DFT results

## HfTiO4 (I41/a, tetragonal)
HSE06+BSE results
binding energy of the lowest Q = 0 exciton: 0.638 eV
E_opt (first bright exciton): 4.612 eV
refractive index at λ = 589 nm from the Bethe–Salpeter equation: 2.361
measured: HfTiO4 (orthorhombic, Pbcn): refractive index = 2.08 (film, at 550 nm, as deposited, XPS Hf:Ti 0.48:0.52)

## LiRbGeF6 (P312, trigonal), +2.4% shear, axes [0001] and [1-100]
HSE06+BSE results
binding energy of the lowest Q = 0 exciton: 3.099 eV
E_opt (first bright exciton): 6.540 eV
refractive index at λ = 589 nm from the Bethe–Salpeter equation: 1.439

## NaHCl2 (Pnnm, orthorhombic), uniaxial [010] strain of +3%
G0W0+BSE results
binding energy of the lowest Q = 0 exciton: 0.997 eV
E_opt (first bright exciton): 7.288 eV
refractive index at λ = 589 nm from the Bethe–Salpeter equation: 1.644

## tellurium(IV) oxide (Fdd2, orthorhombic)
HSE06+BSE results
binding energy of the lowest Q = 0 exciton: 0.602 eV
E_opt (first bright exciton): 4.586 eV
refractive index at λ = 589 nm from the Bethe–Salpeter equation: 2.275
measured: TeO2 (paratellurite, P41212): refractive index = 2.41 (single crystal)

## ZnCN2 (I-42d)
HSE06+BSE results
binding energy of the lowest Q = 0 exciton: 0.796 eV
E_opt (first bright exciton): 4.470 eV
refractive index at λ = 589 nm from the Bethe–Salpeter equation: 1.980

## Cs2P2SO5 (Imm2, orthorhombic)
HSE06+BSE results
binding energy of the lowest Q = 0 exciton: 2.457 eV
refractive index at λ = 589 nm from the Bethe–Salpeter equation: 1.688

## ZrTl2F6 (P-3m1, trigonal), P = 2.5 GPa
HSE06+BSE results
binding energy of the lowest Q = 0 exciton: 0.784 eV
E_opt (first bright exciton): 5.367 eV
refractive index at λ = 589 nm from the Bethe–Salpeter equation: 1.962

## zinc hexafluorostannate (P312, trigonal)
G0W0+BSE results
binding energy of the lowest Q = 0 exciton: 1.240 eV
refractive index at λ = 589 nm from the Bethe–Salpeter equation: 1.532

## Ag5F4Br (I4/m, tetragonal), (100)-oriented surface, film 3.9 angstroms in thickness
HSE06+BSE results
binding energy of the lowest Q = 0 exciton: 1.424 eV
E_opt (first bright exciton): 1.375 eV

## LaPO3 (R3m, rhombohedral)
HSE06+BSE results
remark: doubtful
binding energy of the lowest Q = 0 exciton: 0.743 eV
E_opt (first bright exciton): 4.133 eV
refractive index at λ = 589 nm from the Bethe–Salpeter equation: 2.122

## smithsonite (zinc(II) carbonate) (R-3c, rhombohedral)
HSE06+BSE results
binding energy of the lowest Q = 0 exciton: 1.576 eV
E_opt (first bright exciton): 6.064 eV
refractive index at λ = 589 nm from the Bethe–Salpeter equation: 1.842
measured: refractive index = 1.7

## GeTiO4 (Cc, monoclinic), -2% equibiaxial strain in (100)
G0W0+BSE results
binding energy of the lowest Q = 0 exciton: 2.108 eV
refractive index at λ = 589 nm from the Bethe–Salpeter equation: 1.726

## scandium monosilicate (Cmc21, orthorhombic)
HSE06+BSE results
binding energy of the lowest Q = 0 exciton: 1.050 eV
E_opt (first bright exciton): 5.274 eV
refractive index at λ = 589 nm from the Bethe–Salpeter equation: 1.914
measured: Sc2SiO5 (monoclinic C2/c): refractive index = 1.84 (single crystal, middle principal value)

## PbBPO5 (P3121), +2.4% biaxial strain in the (10-10) plane
HSE06+BSE results
binding energy of the lowest Q = 0 exciton: 0.757 eV
E_opt (first bright exciton): 5.199 eV
absorption edge at α = 10 μm⁻¹: 5.165 eV
reflectance at 589 nm: 10.57 %
refractive index n (λ = 589 nm): 1.964

## Cs2SrBe2F8 (R-3m)
HSE06+BSE results
binding energy of the lowest Q = 0 exciton: 1.452 eV
E_opt (first bright exciton): 7.650 eV
refractive index at λ = 589 nm from the Bethe–Salpeter equation: 1.509

## Ti2CaO5 (Pmmn, orthorhombic)
G0W0+BSE results
binding energy of the lowest Q = 0 exciton: 1.253 eV
E_opt (first bright exciton): 4.640 eV
refractive index at λ = 589 nm from the Bethe–Salpeter equation: 1.945

## C7H5P (Pc, monoclinic), uniaxial [010] strain of +0.5%
HSE06+BSE results
remark: doubtful: the cell may not be fully relaxed
binding energy of the lowest Q = 0 exciton: 1.673 eV

## wolframite-type ScTaO4 (P2/c), +2% uniaxial strain along [100], other dimensions held
HSE06+BSE results
binding energy of the lowest Q = 0 exciton: 0.648 eV
E_opt (first bright exciton): 5.166 eV
refractive index at λ = 589 nm from the Bethe–Salpeter equation: 2.267

## HgB2C8N8 (P-3m1, trigonal), -1.5% equibiaxial strain in (0001)
HSE06+BSE results
binding energy of the lowest Q = 0 exciton: 1.983 eV
refractive index at λ = 589 nm from the Bethe–Salpeter equation: 1.645

## TlMgRbF4 (I4mm, tetragonal), +1.2% equibiaxial strain in (001)
HSE06+BSE results
binding energy of the lowest Q = 0 exciton: 1.010 eV
E_opt (first bright exciton): 4.428 eV
refractive index at λ = 589 nm from the Bethe–Salpeter equation: 1.800

## LiH3NBr (P21, monoclinic), cell parameters taken from LiH3NI
HSE06+BSE results
binding energy of the lowest Q = 0 exciton: 1.086 eV
E_opt (first bright exciton): 4.276 eV
refractive index at λ = 589 nm from the Bethe–Salpeter equation: 1.740

## Ga2Al2ScN5 (I-4m2, tetragonal), +1% equibiaxial strain in (001)
HSE06+BSE results
binding energy of the lowest Q = 0 exciton: 0.296 eV
refractive index at λ = 589 nm from the Bethe–Salpeter equation: 2.347

## Ca2UAs2O10 (C2/m)
HSE06+BSE results
remark: doubtful
binding energy of the lowest Q = 0 exciton: 2.394 eV

## Cs2SiS3 (C2/m, monoclinic)
HSE06+BSE results
binding energy of the lowest Q = 0 exciton: 1.295 eV
refractive index at λ = 589 nm from the Bethe–Salpeter equation: 2.015

## C2H8FN4O4P (Cc, monoclinic), P = 3 GPa
HSE06+BSE results
binding energy of the lowest Q = 0 exciton: 2.604 eV
E_opt (first bright exciton): 5.117 eV
refractive index at λ = 589 nm from the Bethe–Salpeter equation: 1.727

## Rb2TeO3 (P321), +0.75% biaxial strain in the (0001) plane
HSE06+BSE results
binding energy of the lowest Q = 0 exciton: 1.838 eV
E_opt (first bright exciton): 3.403 eV
refractive index at λ = 589 nm from the Bethe–Salpeter equation: 1.822

## InCl2Br (C2/m, monoclinic)
HSE06+BSE results
binding energy of the lowest Q = 0 exciton: 1.306 eV
E_opt (first bright exciton): 3.441 eV
refractive index at λ = 589 nm from the Bethe–Salpeter equation: 2.034

## V2Ag2MgBaO8 (P-3, trigonal), uniaxial [0001] strain of -1.6%
HSE06+BSE results
binding energy of the lowest Q = 0 exciton: 0.987 eV
E_opt (first bright exciton): 3.774 eV
refractive index at λ = 589 nm from the Bethe–Salpeter equation: 2.173

## SnLiRbCl6 (P312, trigonal), (0001) plane strained biaxially by +1.6%, remaining dimensions unchanged
HSE06+BSE results
binding energy of the lowest Q = 0 exciton: 2.078 eV
E_opt (first bright exciton): 2.977 eV

## CdMgRb2F6 (Fm-3m, cubic)
HSE06+BSE results
binding energy of the lowest Q = 0 exciton: 1.662 eV
E_opt (first bright exciton): 5.953 eV
refractive index at λ = 589 nm from the Bethe–Salpeter equation: 1.566

## tin(IV) oxide (P21, monoclinic)
HSE06+BSE results
binding energy of the lowest Q = 0 exciton: 1.038 eV
E_opt (first bright exciton): 2.776 eV
refractive index at λ = 589 nm from the Bethe–Salpeter equation: 1.992
measured: SnO2 (rutile, P42/mnm): exciton binding energy = 0.033 eV (single crystal, 1.3 K, Rydberg of series n = 2 to 5, exciton absorption series), refractive index = 2 (approximate)

## InAlCl6 (C2), -0.5% biaxial strain in the (001) plane
HSE06+BSE results
binding energy of the lowest Q = 0 exciton: 1.302 eV
E_opt (first bright exciton): 4.307 eV
refractive index at λ = 589 nm from the Bethe–Salpeter equation: 1.944